First-principles data

Within r2SCAN, tetragonal Fe4RhPd4 in I4/mmm is found to have an E_above_hull of 87 meV per atom, a cohesive energy Ec of 4.59 eV/atom, a DOS at EF of 0.52 per eV per atom, a γ_bare of 11.07 mJ/(mol K²) and a ρ of 10.02 g/cm³.

orthorhombic BaAuAl2 in Cmcm was studied in r2SCAN, where its E_above_hull equals 0.0 meV per atom, its cohesive energy Ec equals 3.73 eV/atom, its DOS at EF equals 0.41 per eV per atom, its γ_bare equals 3.88 mJ/(mol K²), its ρ equals 6.35 g/cm³ and its formation enthalpy with spin-orbit coupling equals -0.600 eV/atom.

Within r2SCAN, cubic TiVFe4 in F-43m is found to have an E_above_hull of 91 meV per atom, a cohesive energy Ec of 4.75 eV/atom, a DOS at EF of 1.18 per eV per atom, a γ_bare of 16.74 mJ/(mol K²) and a ρ of 6.88 g/cm³.

Within r2SCAN, trigonal Hf3TiZn8 in P3m1 is found to have an E_above_hull of 0.0 meV per atom, a cohesive energy Ec of 3.25 eV/atom, a DOS at EF of 0.34 per eV per atom, a γ_bare of 9.5 mJ/(mol K²), a ρ of 9.69 g/cm³ and a formation enthalpy with spin-orbit coupling of -0.290 eV/atom.

Within r2SCAN, rhombohedral HfMo2Be9 in R-3m is found to have an E_above_hull of 0.0 meV per atom, a cohesive energy Ec of 4.63 eV/atom, a DOS at EF of 0.09 per eV per atom, a γ_bare of 2.6 mJ/(mol K²), a ρ of 6.15 g/cm³ and a formation enthalpy with spin-orbit coupling of -0.308 eV/atom.

Within r2SCAN, rhombohedral SrCo12B6 in R-3m is found to have an E_above_hull of 22 meV per atom, a cohesive energy Ec of 5.21 eV/atom, a DOS at EF of 0.47 per eV per atom, a γ_bare of 21.3 mJ/(mol K²) and a ρ of 7.50 g/cm³.

Within r2SCAN, monoclinic Sr2ZnPtO6 in C2/m is found to have an E_above_hull of 34 meV per atom, a cohesive energy Ec of 4.58 eV/atom, a DOS at EF of 0.37 per eV per atom, a γ_bare of 8.6 mJ/(mol K²), a ρ of 7.11 g/cm³ and a formation enthalpy with spin-orbit coupling of -1.823 eV/atom.

cubic Sr7Mg in Fm-3m was studied in r2SCAN, where its E_above_hull equals 64 meV per atom, its cohesive energy Ec equals 1.74 eV/atom, its DOS at EF equals 1.21 per eV per atom, its γ_bare equals 22.80 mJ/(mol K²) and its ρ equals 2.55 g/cm³.

orthorhombic ScCoP in Pnma was studied in r2SCAN, where its E_above_hull equals 0.0 meV per atom, its cohesive energy Ec equals 5.20 eV/atom, its DOS at EF equals 0.30 per eV per atom, its γ_bare equals 2.16 mJ/(mol K²) and its ρ equals 5.46 g/cm³.

orthorhombic La2CoAg in Amm2 was studied in r2SCAN, where its E_above_hull equals 126 meV per atom, its cohesive energy Ec equals 3.91 eV/atom, its DOS at EF equals 0.67 per eV per atom, its γ_bare equals 6.28 mJ/(mol K²) and its ρ equals 7.06 g/cm³.

Within r2SCAN, tetragonal Y2Ag3Au in P4mm is found to have an E_above_hull of 10 meV per atom, a cohesive energy Ec of 3.86 eV/atom, a DOS at EF of 0.36 per eV per atom, a γ_bare of 5.10 mJ/(mol K²), a ρ of 9.14 g/cm³ and a formation enthalpy with spin-orbit coupling of -0.490 eV/atom.

Within r2SCAN+rVV10, trigonal Ni2InTe3 in P-3m1 is found to have an E_above_hull of 16 meV per atom, a cohesive energy Ec of 3.60 eV/atom, a DOS at EF of 0.40 per eV per atom, a γ_bare of 5.70 mJ/(mol K²), a ρ of 7.59 g/cm³ and a formation enthalpy with spin-orbit coupling of -0.262 eV/atom.